compound & symmetry & functional & result \\
\hline
Ag2Ba8PtRh & P2/m & r2SCAN meta-GGA & minimum Ba–Rh interatomic distance 3.03 Å; minimum Ba–Pt interatomic distance 3.12 Å; minimum Ba–Ag interatomic distance 3.34 Å \\
Cl6NaNiRh & P-31c & r²SCAN+U & minimum Rh–Cl interatomic distance 2.35 Å; minimum Ni–Cl interatomic distance 2.41 Å; minimum Na–Cl interatomic distance 2.81 Å \\
Mg2Ti3O8 & C2/m & r2SCAN meta-GGA & minimum Ti–O interatomic distance 1.89 Å; minimum Mg–O interatomic distance 2.10 Å \\
Ag2I3Na & Cc & r²SCAN+rVV10 & minimum Ag–I interatomic distance 2.82 Å; minimum Na–I interatomic distance 3.01 Å \\
Br4LiTl3 & Pmn21 & r²SCAN+rVV10 & minimum Li–Br interatomic distance 2.51 Å; minimum Tl–Br interatomic distance 3.00 Å \\
Cr3Na4O8Zn & R-3m & r²SCAN+U & minimum Cr–O interatomic distance 1.98 Å; minimum Zn–O interatomic distance 2.09 Å; minimum Na–O interatomic distance 2.29 Å \\
Co7Hf & P4/mmm & r2SCAN meta-GGA & first-neighbor distance r(Co–Co) 2.41 Å; minimum Hf–Co interatomic distance 2.58 Å \\
CoNa6S4 & P63mc & r2SCAN meta-GGA & minimum Co–S interatomic distance 2.32 Å; minimum Na–S interatomic distance 2.74 Å \\
Mn2Pd3Pt4 & C2/m & r2SCAN meta-GGA & minimum Mn–Pd interatomic distance 2.73 Å; minimum Mn–Pt interatomic distance 2.74 Å; minimum Pd–Pt interatomic distance 2.74 Å \\
Al3CuF12K2 & R-3m & r2SCAN meta-GGA & minimum Al–F interatomic distance 1.76 Å; minimum Cu–F interatomic distance 2.27 Å; minimum K–F interatomic distance 2.66 Å \\
AgCu4Er & F-43m & r2SCAN meta-GGA & first-neighbor distance r(Cu–Cu) 2.47 Å; minimum Cu–Ag interatomic distance 2.92 Å; minimum Er–Cu interatomic distance 2.92 Å \\
Cl4Cu2LiRb & I222 & r²SCAN+rVV10 & minimum Cu–Cl interatomic distance 2.14 Å; minimum Li–Cl interatomic distance 2.37 Å; minimum Rb–Cl interatomic distance 3.31 Å \\
LaNiScS3 & P21/m & r2SCAN meta-GGA & minimum Ni–S interatomic distance 2.25 Å; minimum Sc–S interatomic distance 2.50 Å; minimum La–S interatomic distance 2.92 Å \\
Np3Rb3Se8Sn & P2/m & r²SCAN+rVV10 & minimum Sn–Se interatomic distance 2.76 Å; minimum Np–Se interatomic distance 2.84 Å; minimum Rb–Se interatomic distance 3.41 Å \\
MgNpRbTe3 & Cmcm & r²SCAN+rVV10 & minimum Mg–Te interatomic distance 2.75 Å; minimum Np–Te interatomic distance 3.18 Å; minimum Rb–Te interatomic distance 3.66 Å \\
NaVO2(IO3)2·H2O & P21 & r²SCAN+rVV10 & minimum H–O interatomic distance 0.98 Å; minimum V–O interatomic distance 1.61 Å; minimum I–O interatomic distance 1.79 Å; minimum Na–O interatomic distance 2.34 Å \\
Rb2MoCl2F4 & C2/m & r²SCAN+U & minimum Mo–F interatomic distance 1.94 Å; minimum Mo–Cl interatomic distance 2.46 Å; minimum Rb–F interatomic distance 2.92 Å \\
CuMnS2 & Pmma & r2SCAN meta-GGA & minimum Cu–S interatomic distance 2.18 Å; minimum Mn–S interatomic distance 2.39 Å \\
C10H13ClN2O4S & C2/m & r²SCAN+rVV10 & minimum H–O interatomic distance 0.97 Å; minimum H–N interatomic distance 1.04 Å; minimum C–H interatomic distance 1.08 Å; minimum C–N interatomic distance 1.31 Å; minimum C–O interatomic distance 1.32 Å; first-neighbor distance r(C–C) 1.38 Å \\
C28H28CdCl2N8 & P-1 & r²SCAN+rVV10 & minimum C–H interatomic distance 1.08 Å; minimum C–N interatomic distance 1.32 Å; first-neighbor distance r(C–C) 1.37 Å; minimum Cd–N interatomic distance 2.34 Å; minimum H–Cl interatomic distance 2.49 Å \\
Ag4NiSc5 & P4/mmm & r2SCAN meta-GGA & minimum Sc–Ni interatomic distance 2.78 Å; minimum Sc–Ag interatomic distance 2.94 Å \\
Ba3Ca2Sb4 & C2/m & r²SCAN+rVV10 & first-neighbor distance r(Sb–Sb) 2.85 Å; minimum Ca–Sb interatomic distance 3.04 Å; minimum Ba–Sb interatomic distance 3.43 Å \\
CCrFeSc2Si2 & Cm & r2SCAN meta-GGA & minimum Cr–C interatomic distance 1.82 Å; minimum Fe–C interatomic distance 1.83 Å; minimum Fe–Si interatomic distance 2.29 Å; minimum Cr–Si interatomic distance 2.34 Å; minimum Sc–C interatomic distance 2.40 Å \\
Ca3Ge2In3Zn & P-62m & r2SCAN meta-GGA & minimum In–Ge interatomic distance 2.84 Å; minimum Zn–In interatomic distance 2.89 Å; minimum Ca–Zn interatomic distance 3.08 Å \\